Simulation summary

* ordered CdTe0.25Se0.75 (Pmm2), Tb replacing Cd (Tb_Cd), Wyckoff site 1b, x = 0, y = 0.5, z = 0.04, growth conditions minimizing the defect formation energy: r2SCAN+rVV10 with HSE06 band edges E_form at the VBM (q = +1) -0.06 eV, E_form at the VBM (q = 0) 1.21 eV
* Ag2HgGeTeSe3 (Cm), vacant Se site (Va_Se), 2a position (0.83, 0, 0.7), optimal growth conditions for forming this defect: r2SCAN+rVV10 with HSE06 band edges (remark: further charges may be stable) E_form at the VBM (q = 0) 0.80 eV
* silver niobium oxide AgNb3O8 (Ibam), H in an interstitial position (H_i), in equilibrium with the host's decomposition products: r2SCAN with HSE06 band edges (remark: further charges may be stable) E_form at the VBM (q = +1) -0.63 eV, E_form at the VBM (q = -1) 5.51 eV
* PtP2O6 (Pmna), Pt vacancy, in the growth that favours it most: r2SCAN with HSE06 band edges (remark: further charges may be stable) E_form at the VBM (q = -1) 3.11 eV, E_form at the VBM (q = -2) 5.03 eV
* Sn2P2Se6 (tin hexaselenohypodiphosphate) (P21/c), O replacing Se (O_Se), at (0.1, 0.19, 0.94), Wyckoff 4e, for the growth condition that minimizes the defect's E_f: r2SCAN+rVV10 with HSE06 band edges E_form at the VBM (q = 0) 0.53 eV, E_form at the VBM (q = -1) 2.43 eV, E_form at the VBM (q = -2) 3.37 eV
* CdSiAsP (Cc), vacant Cd site (Va_Cd), at the chemical potential limit most favorable to the defect: r2SCAN with HSE06 band edges E_form at the VBM (q = -2) 3.16 eV
* silver copper indium sulfide AgCuIn2S4 (I-42m), Cu antisite on the Ag site (Cu_Ag), at the chemical potential limit most favorable to the defect: r2SCAN with HSE06 band edges E_form at the VBM (q = 0) 0.03 eV
* chalcopyrite ZnSiAs2 (I-42d), As vacancy, in the growth that favours it most: r2SCAN with HSE06 band edges E_form at the VBM (q = +1) 2.00 eV, E_form at the VBM (q = 0) 2.53 eV, E_form at the VBM (q = -1) 3.10 eV, E_form at the VBM (q = -2) 4.43 eV, E_form at the VBM (q = -3) 6.16 eV
* Ca(SCN)2 (calcium thiocyanate) (C2/c), La replacing Ca (La_Ca), in equilibrium with the host's decomposition products: r2SCAN with HSE06 band edges (remark: further charges may be stable) E_form at the VBM (q = +1) -1.25 eV, E_form at the VBM (q = 0) 2.23 eV, E_form at the VBM (q = -1) 5.57 eV, E_form at the VBM (q = -2) 10.62 eV
* Ba3Sr3Sb2N2 (P63/mmc), Mn replacing Sr (Mn_Sr), at the chemical potential limit most favorable to the defect: r2SCAN+rVV10 with HSE06 band edges (remark: further charges may be stable) E_form at the VBM (q = -2) 3.83 eV, E_form at the VBM (q = -3) 5.62 eV
* SrGa2Ge2O8 (P21/c), F replacing O (F_O), at (0.42, 0.2, 0.58), Wyckoff 4e, for the growth condition that minimizes the defect's E_f: r2SCAN with HSE06 band edges E_form at the VBM (q = +1) -1.93 eV, E_form at the VBM (q = -1) 6.07 eV
* mercury cadmium oxide HgCd2O3 (R-3m), H in an interstitial position (H_i), in equilibrium with the host's decomposition products: r2SCAN with HSE06 band edges E_form at the VBM (q = 0) 0.74 eV
* Bi2Ge3O9 (P63/m), H in an interstitial position (H_i), at the chemical potential limit most favorable to the defect: r2SCAN with HSE06 band edges E_form at the VBM (q = +1) -1.67 eV, E_form at the VBM (q = -1) 4.92 eV